DFT results

r²SCAN run on TiPtAl in P63/mmc, (0001) surface, ending in PtAl over Ti and, on the other side, ending in Ti over PtAl finished: mean E_surf = 1.58 J m⁻², directionally averaged mean tensile surface stress f = 2.0 N/m